First-principles data

When zirconium lanthanum barium germanium oxide glass (Zr0.4La0.38Ba0.15Ge0.07O1.66) is calculated with r²SCAN+rVV10 (remark: a learned potential made the glass; this method failed its lab check; its conductivities tend to be low), the AF thermal conductivity at 100 K is 0.376 W/(m·K), the AF thermal conductivity at 150 K is 0.503 W/(m·K), the AF thermal conductivity at 200 K is 0.591 W/(m·K), the AF thermal conductivity at 250 K is 0.650 W/(m·K), the AF thermal conductivity at 400 K is 0.738 W/(m·K) and the AF thermal conductivity at 500 K is 0.764 W/(m·K). We ran r²SCAN+rVV10 on amorphous Si34Ge8Se58 (remark: a learned potential made the glass; this method failed its lab check; its conductivities tend to be low) and found that its AF thermal conductivity at 100 K is 0.142 W/(m·K), its AF thermal conductivity at 150 K is 0.156 W/(m·K), its AF thermal conductivity at 200 K is 0.165 W/(m·K), its AF thermal conductivity at 250 K is 0.170 W/(m·K), its AF thermal conductivity at 400 K is 0.177 W/(m·K) and its AF thermal conductivity at 500 K is 0.179 W/(m·K). We ran r²SCAN+rVV10 on tantalum gallium zinc oxide glass (Ta0.52Ga0.26Zn0.22O1.91) (remark: a learned potential made the glass; this method failed its lab check; its conductivities tend to be low) and found that its AF thermal conductivity at 100 K is 0.387 W/(m·K), its AF thermal conductivity at 150 K is 0.516 W/(m·K), its AF thermal conductivity at 200 K is 0.608 W/(m·K), its AF thermal conductivity at 250 K is 0.676 W/(m·K), its AF thermal conductivity at 400 K is 0.791 W/(m·K) and its AF thermal conductivity at 500 K is 0.829 W/(m·K). We ran r²SCAN+rVV10 on Sb-Ge-S-Te glass (28 at.% Ge, 19 at.% S and 17 at.% Te, balance Sb) (remark: a learned potential made the glass; this method failed its lab check; its conductivities tend to be low) and found that its AF thermal conductivity at 100 K is 0.151 W/(m·K), its AF thermal conductivity at 150 K is 0.158 W/(m·K), its AF thermal conductivity at 200 K is 0.162 W/(m·K), its AF thermal conductivity at 250 K is 0.163 W/(m·K), its AF thermal conductivity at 400 K is 0.165 W/(m·K) and its AF thermal conductivity at 500 K is 0.165 W/(m·K). When Si3C2 glass (2.644 g/cc) is calculated with r²SCAN+rVV10 (remark: a learned potential made the glass; this method failed its lab check; its conductivities tend to be low), the AF thermal conductivity at 600 K is 1.24 W/(m·K). When Se-Sb glass (34 at.% Sb, balance Se) is calculated with r²SCAN+rVV10 (remark: this method failed its lab check; its conductivities tend to be low), the AF thermal conductivity at 600 K is 0.171 W/(m·K). We ran r²SCAN+rVV10 on Se-Te-As glass (28 at.% Te and 7 at.% As, balance Se) (remark: a learned potential made the glass; this method failed its lab check; its conductivities tend to be low) and found that its AF thermal conductivity at 600 K is 0.143 W/(m·K). We ran r²SCAN+rVV10 on lanthanum lead hafnium bismuth oxide glass (La0.5Pb0.19Hf0.17Bi0.14O1.49) (remark: a learned potential made the glass; this method failed its lab check; its conductivities tend to be low) and found that its AF thermal conductivity at 100 K is 0.336 W/(m·K), its AF thermal conductivity at 150 K is 0.442 W/(m·K), its AF thermal conductivity at 200 K is 0.514 W/(m·K), its AF thermal conductivity at 250 K is 0.561 W/(m·K), its AF thermal conductivity at 400 K is 0.631 W/(m·K) and its AF thermal conductivity at 500 K is 0.650 W/(m·K). When zinc tin zirconium indium oxide glass (Zn0.42Sn0.31Zr0.22In0.05O1.555) is calculated with r²SCAN+rVV10 (remark: a learned potential made the glass; this method failed its lab check; its conductivities tend to be low), the AF thermal conductivity at 100 K is 0.463 W/(m·K), the AF thermal conductivity at 150 K is 0.627 W/(m·K), the AF thermal conductivity at 200 K is 0.740 W/(m·K), the AF thermal conductivity at 250 K is 0.819 W/(m·K), the AF thermal conductivity at 400 K is 0.940 W/(m·K) and the AF thermal conductivity at 500 K is 0.976 W/(m·K). We ran r²SCAN+rVV10 on SiN0.299 glass (2.402 g/cc) (remark: a learned potential made the glass; this method failed its lab check; its conductivities tend to be low) and found that its AF thermal conductivity at 100 K is 0.423 W/(m·K), its AF thermal conductivity at 150 K is 0.583 W/(m·K), its AF thermal conductivity at 200 K is 0.679 W/(m·K), its AF thermal conductivity at 250 K is 0.738 W/(m·K), its AF thermal conductivity at 400 K is 0.820 W/(m·K) and its AF thermal conductivity at 500 K is 0.843 W/(m·K). When Te-Ge-As glass (14 at.% Ge and 8 at.% As, balance Te) is calculated with r²SCAN+rVV10 (remark: a learned potential made the glass; this method failed its lab check; its conductivities tend to be low), the AF thermal conductivity at 100 K is 0.120 W/(m·K), the AF thermal conductivity at 150 K is 0.123 W/(m·K), the AF thermal conductivity at 200 K is 0.125 W/(m·K), the AF thermal conductivity at 250 K is 0.126 W/(m·K), the AF thermal conductivity at 400 K is 0.126 W/(m·K) and the AF thermal conductivity at 500 K is 0.126 W/(m·K). We ran r²SCAN+rVV10 on Ti-doped HfO2 glass (23 cation % Ti) (remark: a learned potential made the glass; this method failed its lab check; its conductivities tend to be low) and found that its AF thermal conductivity at 100 K is 0.404 W/(m·K), its AF thermal conductivity at 150 K is 0.573 W/(m·K), its AF thermal conductivity at 200 K is 0.706 W/(m·K), its AF thermal conductivity at 250 K is 0.803 W/(m·K), its AF thermal conductivity at 400 K is 0.963 W/(m·K) and its AF thermal conductivity at 500 K is 1.01 W/(m·K). When calcium silicon aluminum oxide glass (Ca0.4Si0.38Al0.22O1.49) is calculated with r²SCAN+rVV10 (remark: a learned potential made the glass; this method failed its lab check; its conductivities tend to be low), the AF thermal conductivity at 100 K is 0.469 W/(m·K), the AF thermal conductivity at 150 K is 0.637 W/(m·K), the AF thermal conductivity at 200 K is 0.745 W/(m·K), the AF thermal conductivity at 250 K is 0.818 W/(m·K), the AF thermal conductivity at 400 K is 0.937 W/(m·K) and the AF thermal conductivity at 500 K is 0.977 W/(m·K). We ran r²SCAN+rVV10 on Se-Ge-Sb-Si glass (29 at.% Ge, 19 at.% Sb and 13 at.% Si, balance Se) (remark: a learned potential made the glass; this method failed its lab check; its conductivities tend to be low) and found that its AF thermal conductivity at 100 K is 0.149 W/(m·K), its AF thermal conductivity at 150 K is 0.158 W/(m·K), its AF thermal conductivity at 200 K is 0.162 W/(m·K), its AF thermal conductivity at 250 K is 0.164 W/(m·K), its AF thermal conductivity at 400 K is 0.166 W/(m·K) and its AF thermal conductivity at 500 K is 0.167 W/(m·K). We ran r²SCAN+rVV10 on amorphous Sb48Te35Se17 (remark: a learned potential made the glass; this method failed its lab check; its conductivities tend to be low) and found that its AF thermal conductivity at 600 K is 0.166 W/(m·K). We ran r²SCAN+rVV10 on amorphous Ge40Sb29Se31 (remark: a learned potential made the glass; this method failed its lab check; its conductivities tend to be low) and found that its AF thermal conductivity at 600 K is 0.186 W/(m·K).